Simulation summary

Sc3GeN (#221) / r2SCAN meta-GGA / Sc-site Vzz -9.40 ×10²¹ V/m² / Sc-site field-gradient asymmetry parameter 0.00 / magnitude of CQ(Sc) 50.0 MHz / highest NQR transition frequency for Sc 10.7 MHz / Ge-site Vzz 0.00 ×10²¹ V/m² / N-site Vzz 0.00 ×10²¹ V/m²
Ba2Ag4GeBi3 (#115) / r²SCAN+rVV10 / Ba-site Vzz 2.23 ×10²¹ V/m² / Ba-site field-gradient asymmetry parameter 0.57 / magnitude of CQ(Ba) 12.7 MHz / highest NQR transition frequency for Ba 6.69 MHz / Ge-site Vzz -13.3 ×10²¹ V/m² / Ge-site field-gradient asymmetry parameter 0.00